When schiavinatoite (NbBO4) is calculated with r2SCANh, the cell volume V (Z = 4) is 211.0 Å³ and the volume per atom is 8.790 Å³.
When ScMn6Ga4Sn2 (space group P6/mmm) is calculated with DFT-r2SCAN, the unit cell volume is 213.8 Å³, the number of atoms in the cell is 13 and the volume per atom is 16.45 Å³.
When Ti3FeOs4 (space group Im-3m) is calculated with DFT-r2SCAN, the unit cell volume (Z = 2) is 227.8 Å³ and the volume per atom is 14.24 Å³.
When Na3SnBi2 (space group Fmmm) is calculated with r2SCAN+rVV10, the cell volume is 1317 Å³ and the number of formula units Z is 8.
When MnCoPtAl (space group F-43m) is calculated with DFT-HSE06, the cell volume V (Z = 4) is 217.9 Å³.
We ran r2SCAN+rVV10 on SrZn2Sb2 (space group P-3m1) and found that its cell volume V is 133.9 Å³, its number of atoms in the cell is 5 and its volume per atom is 26.78 Å³.
We ran DFT-PBEsol on LaIr2Si2 (space group I4/mmm) and found that its unit cell volume (Z = 2) is 172.3 Å³.
We ran r2SCAN+D3(BJ)-ATM on Cd4STe3 (space group Pmm2) and found that its unit cell volume is 256.5 Å³ and its number of formula units Z is 1.
When CuAu-ordered GaAs0.5P0.5 (space group P-4m2) is calculated with DFT-HSE06, the cell volume V (4 atoms) is 86.44 Å³.
We ran DFT-PBEsol on V2SiGe (space group Pmmm) and found that its unit cell volume is 53.19 Å³ and its number of formula units Z is 1.
We ran PET-MAD-S 1.6 (machine-learned potential) on Y6Sb5S (space group C2/m) and found that its cell volume is 681.7 Å³ and its number of formula units Z is 2.
When Ga5B2N7 (space group R3m) is calculated with DFT-r2SCAN, the volume of the unit cell (hexagonal axes) is 415.1 Å³ and the number of atoms in the cell is 42.
We ran r2SCAN+U on Na2CuGaO4 (space group P2/m) and found that its cell volume V is 80.96 Å³ and its number of formula units Z is 1.
When Ir3NiCu2 (space group P4mm) is calculated with SevenNet-l3i5 (machine-learned potential), the cell volume V is 79.71 Å³ and the number of atoms in the cell is 6.
We ran MACE-MPA-0 (machine-learned potential) on Li3SbS4 (space group I-43m) and found that its unit cell volume is 317.2 Å³, its number of atoms in the cell is 16 and its volume per atom is 19.82 Å³.
We ran DFT (LDA) on CsCrO2 (space group Fd-3m) and found that its cell volume V is 588.9 Å³ and its number of atoms in the cell is 32.
We ran r2SCAN+U on BaLa3Mn4O12 (space group Pmm2) and found that its conventional cell volume is 240.2 Å³ and its number of atoms in the cell is 20.
When ReCoSi2 (space group P2_1) is calculated with DFT-PBEsol, the conventional cell volume is 98.43 Å³ and the number of formula units Z is 2.
We ran DFT-r2SCAN on LiCuMnSe2 (space group P2/m) and found that its conventional cell volume (10 atoms) is 187.4 Å³.
When CGeSi4 (space group Imm2) is calculated with DFT-PBEsol, the cell volume V (Z = 2) is 201.0 Å³ and the volume per atom is 16.75 Å³.
We ran DFT (LDA) on BeTe (space group F-43m) and found that its unit cell volume (8 atoms) is 172.9 Å³ and its volume per atom is 21.61 Å³.
When In2AlGaTe6 (space group P1) is calculated with DFT-r2SCAN, the unit cell volume is 347.5 Å³ and the number of formula units Z is 1.
When Zr3Si2 (space group P4/mbm) is calculated with DFT-r2SCAN, the unit cell volume (Z = 2) is 187.3 Å³.
We ran rev-vdW-DF2 on GaO (space group P-6m2) and found that its unit cell volume is 107.3 Å³ and its number of atoms in the cell is 8.
When In6P3SbAs2 (space group P31m) is calculated with DFT-PBEsol, the volume of the unit cell (Z = 1) is 332.6 Å³.
We ran r2SCAN+rVV10 on GdSiI (space group P-3m1) and found that its conventional cell volume (6 atoms) is 166.6 Å³ and its volume per atom is 27.77 Å³.
When Ca6Bi2S3 (space group C2/m) is calculated with r2SCAN+rVV10, the cell volume (Z = 2) is 659.8 Å³.
We ran N12 on Ca4Zr3O10 (space group I4/mmm) and found that its unit cell volume (34 atoms) is 467.7 Å³.
We ran r2SCAN+rVV10 on Ba4In2Te2Se5 (space group P4/mbm) and found that its unit cell volume is 839.5 Å³, its number of atoms in the cell is 26 and its volume per atom is 32.29 Å³.
When Cd2SSe (space group P3m1) is calculated with DFT-PBE, the unit cell volume (4 atoms) is 112.0 Å³ and the volume per atom is 28.00 Å³.
We ran GFN1-xTB (tight binding) on HfTi3O8 (space group Immm) and found that its volume of the unit cell is 466.3 Å³, its number of formula units Z is 4 and its volume per atom is 9.714 Å³.
We ran DFT-r2SCAN on BaSr5Mg2Ag4 (space group I4/mmm) and found that its unit-cell volume (24 atoms) is 784.6 Å³.